Simulation summary

## monoclinic EuMnOTe₂ in No. 12
r2SCAN+U results
Curie temperature: 293 K
mean field temperature: 386 K
Curie Weiss temperature: 162 K
magnon bandwidth: 98 meV

## monoclinic Si₆CSn₂Ge₃ in No. 5, (001) in-plane biaxial strain of -1.6%
HISS results
volume: 19.8 Å³/atom